DFT results

HSE06 run on TaCa3N3 (Cmcm, orthorhombic), Ta 4f7/2 core level finished: binding energy from the valence band top = 22.30 eV
HSE06 run on Cu2AgAsS4 (I-42m, tetragonal), Ag 3d5/2 core level finished: binding energy from the valence band top = 365.33 eV
r2SCAN run on monoclinic MoY2O6, Mo 3d core level, reference: molybdenum, in space group 229 finished: binding energy from the valence band top = 230.92 eV, binding energy shift = 3.02 eV, initial state part of the shift = 1.35 eV, screening part of the shift = 1.67 eV
r2SCAN run on stannite-type SnMnCu2S4, Sn 3d core level, reference: white tin, in space group 141 finished: binding energy from the valence band top = 486.28 eV, binding energy shift = 1.38 eV, initial state part of the shift = 0.75 eV, screening part of the shift = 0.63 eV
HSE06 run on CuCa2O3 (Immm, orthorhombic), Cu 2p3/2 core level finished: binding energy from the valence band top = 929.97 eV
HSE06 run on ZnSe, Zn 2p3/2 core level finished: binding energy from the valence band top = 1018.24 eV
HSE06 run on orthorhombic BaSi2O5, Ba 3d5/2 core level finished: binding energy from the valence band top = 773.18 eV
r2SCAN run on Ag5CsTe3 (P42/mnm, tetragonal), Te 3d core level, reference: NiTe2, in space group 164 finished: binding energy from the valence band top = 572.59 eV, binding energy shift = -0.03 eV, initial state part of the shift = -0.72 eV, screening part of the shift = 0.69 eV
HSE06 run on rh-In2O3, In 3d5/2 core level finished: binding energy from the valence band top = 439.04 eV
HSE06 run on VO2 (Pmma, orthorhombic), O 1s core level finished: binding energy from the valence band top = 527.17 eV
r2SCAN run on MgSiAsP (Cc, monoclinic), As 3d core level, reference: arsenic, in space group 166 finished: binding energy from the valence band top = 39.91 eV, binding energy shift = -1.79 eV, initial state part of the shift = -2.32 eV, screening part of the shift = 0.53 eV
r2SCAN run on ZrHfO4 (P-1, triclinic), Hf 4f core level, reference: hafnium, in space group 194 finished: binding energy from the valence band top = 14.26 eV, binding energy shift = 0.06 eV, initial state part of the shift = -1.85 eV, screening part of the shift = 1.91 eV